Computed values

With the study of a defect (r²SCAN+rVV10, against HSE06's band edges), we obtain for a P-for-S substitution in cubic GeS<sub>2</sub> in I2<sub>1</sub>3 a defect formation energy at mid-gap under the most favorable growth conditions of 1.27 eV.